First-principles data

WC run on lead disulfide [Pnnm, No. 58] finished: calculated band gap = 0.5 eV
r2SCAN+rVV10 run on BaAg2SnSe4 [I222, No. 23], for T = 300 K finished: lattice thermal conductivity (a) = 0.67 W/(m K), lattice thermal conductivity (b) = 0.45 W/(m K), lattice thermal conductivity (c) = 0.47 W/(m K) [experimental value: thermal conductivity 0.5 W/(m K) (298 K, lattice part)]
r2SCAN+rVV10 and r2SCAN run on KSe3 [C2, No. 5] finished: strongest infrared line = 149 cm-1, strongest infrared line's intensity = 59.6 km/mol, total infrared intensity = 276 km/mol, highest polar longitudinal frequency = 261 cm-1
r2SCAN meta-GGA run on NbVMoFe [F-43m, No. 216] finished: interband ε2 (3 eV) = 25, interband ε2 (5 eV) = 14
r2SCAN+U run on U2Pu3O10 [C2/m, No. 12] finished: sizes of spin moments (with spin-orbit coupling, U) = 1.47 μB, sizes of spin moments (with spin-orbit coupling, Pu) = 3.58 μB, net spin moment (with spin-orbit coupling) = 15.36 μB per formula unit
r2SCAN meta-GGA run on Ca5Pd4Zn [P4/mmm, No. 123] finished: resistivity times mean free path along worst axis = 29.3 ×10⁻¹⁶ Ω m²
r2SCAN meta-GGA run on Mo4BeB3 [Pmm2] finished: mean interband ε2 from 800 to 2500 nm = 37
SevenNet-0 (machine-learned potential) run on Na2AlH5 [P4/mmm, No. 123], +1.2% biaxial strain parallel to (110) finished: energy relative to the unstrained cell = 0.465 meV/atom, mean in-plane stress, positive in tension = 0.519 GPa
DFT (PBEsol) run on Fr2WOCl5 [I4mm, No. 107], N_O, 1 of 4 replaced (remark: doubtful: the cell isn't fully relaxed) finished: substitution energy = 2.9 eV
r2SCAN shifted to the HSE06 gap run on LiCuO [I4/mmm, No. 139] finished: calculated onset above band gap = 0.71 eV, onset of direct absorption at 10 per μm = 3.10 eV, direct absorption at 589 nm = 0.00 per μm, efficiency of an ideal solar cell 0.5 μm thick by direct absorption = 3.3 %
r2SCAN meta-GGA run on hexavanadium tridecaoxide(012) [Fmmm, No. 69], top layer VO, then O and VO finished: moment within spheres of topmost atoms (V) = 0.73 μB
r2SCAN + spin-orbit coupling run on TaFe2Ir [P4/mmm] finished: orbital moments (spins along c, Fe) = 0.050 μB, orbital moments (spins along a, Fe) = 0.092 μB
r2SCAN+rVV10 run on CsF(100) [Fm-3m]/BaZnO2(01-12) [P3_121] junction finished: work of separation = 0.550 J/m², shortest distance across = 2.17 Å, interface dipole = -1.83 eV
r2SCAN+U run on K2MnO4 [Pnma] finished: energy above hull = 0.0 meV/atom, density = 2.86 g/cm³ [experimental value: density 2.8 g/cm³ (296 K)]
r2SCAN+U shifted to the HSE06 gap run on BaMoO3 [Cm, No. 8] finished: calculated onset above band gap = 0.21 eV, onset of direct absorption at 10 per μm = 1.50 eV, direct absorption at 589 nm = 14 per μm, efficiency of an ideal solar cell 0.5 μm thick by direct absorption = 25.4 %
MACE-MPA-0 (machine-learned potential) run on MgLa2Zn [P4/mmm] finished: elastic constant C44 = 32.60 GPa, Poisson's ratio (Hill average) = 0.275, longitudinal speed of sound in a polycrystal = 3.558 km/s, transverse speed of sound in a polycrystal = 1.984 km/s, elastic Debye temperature = 214.4 K